DFT results

compound; space group; method; remark; result
lorandite (AsS₂Tl); -; DFT-LDA; -; cell volume (Z = 8) 750.1 Å³
B₄Cr₃Ga; Pmmm, No. 47; PBE+rVV10L; -; "unit cell volume (Z = 1) 69.79 Å³; volume per atom 8.724 Å³"
Fe₂MnPt₃; C2/m, No. 12; r2SCAN+rVV10; not the ground state; "unit-cell volume 169.2 Å³; number of formula units Z 2; volume per atom 14.10 Å³"
Co₄RuSi₄W; Cmmm, No. 65; mBEEF; -; "unit cell volume 237.1 Å³; number of formula units Z 2"
AlO₅Sr₂Y; P2₁/c, No. 14; r2SCAN meta-GGA; -; "unit cell volume (72 atoms) 1058 Å³; volume per atom 14.69 Å³"
Co₃FeY₂; R3̄m, No. 166; N12; -; "unit cell volume (hexagonal axes) 268.0 Å³; number of formula units Z 3; volume per atom 14.89 Å³"
Ga₂Mn; P4/mmm, No. 123; r2SCAN meta-GGA; -; cell volume (3 atoms) 49.02 Å³
AlLaO₄Sr; I4mm, No. 107; MACE-MPA-0 (machine-learned potential); -; "unit cell volume 180.4 Å³; number of formula units Z 2; volume per atom 12.89 Å³"
CrNbF6; P-1; r2SCAN+U; -; "cell volume V (8 atoms) 115.6 Å³; volume per atom 14.45 Å³"
PoZr; P6₃/mmc, No. 194; DFT-LDA; -; "unit cell volume (4 atoms) 99.99 Å³; volume per atom 25.00 Å³"
MnSbTc; Cm, No. 8; r2SCAN meta-GGA; -; "volume of the conventional unit cell 220.9 Å³; number of formula units Z 4; volume per atom 18.41 Å³"
CuW₈; I4/mmm, No. 139; EAM (force field); -; unit cell volume (Z = 2) 281.5 Å³
O₃Pt₂; Cccm, No. 66; r2SCAN meta-GGA; -; "conventional cell volume (80 atoms) 1031 Å³; volume per atom 12.89 Å³"
GaAl5P3Bi3; Pmm2; PET-OMAD-S (machine-learned potential); -; "conventional cell volume 303.6 Å³; number of formula units Z 1"
Co₃Ga; P6₃/mmc, No. 194; r2SCAN meta-GGA; -; "unit cell volume 91.36 Å³; number of formula units Z 2"
Au₂BaLaSn₂; C2/m, No. 12; r2SCAN meta-GGA; doubtful: it relaxed to a cell whose proportions differ from the given one's by over 8%; "conventional cell volume 349.6 Å³; number of atoms in the cell 12"
Ba₂CaO₆W; I4/m, No. 87; GGA-PBEsol; -; "unit cell volume 290.9 Å³; number of formula units Z 2; volume per atom 14.55 Å³"
LaNaTe₂; R3̄m, No. 166; r2SCAN meta-GGA; -; "volume of the unit cell (hexagonal axes) 419.0 Å³; number of atoms in the cell 12"
GeN₄Si; P2₁/c, No. 14; GGA-PBEsol; -; "unit-cell volume 95.14 Å³; number of formula units Z 2"
C17H12MnNO4; P-1; r2SCAN+rVV10; -; volume of the unit cell (70 atoms) 717.5 Å³
Al8C3Si3; Cm; PET-OMat-S (machine-learned potential); -; "volume of the unit cell 446.4 Å³; number of atoms in the cell 28"
AuCoCuPt; Pmm2, No. 25; EAM (force field); -; "volume of the conventional unit cell 53.78 Å³; number of atoms in the cell 4; volume per atom 13.44 Å³"
Al₉Ta₂Ti; Fmmm, No. 69; GGA-PBEsol; -; "volume of the unit cell (48 atoms) 747.8 Å³; volume per atom 15.58 Å³"
CuMgPtTi; F4̄3m, No. 216; MACE-MPA-0 (machine-learned potential); -; volume of the unit cell (16 atoms) 246.0 Å³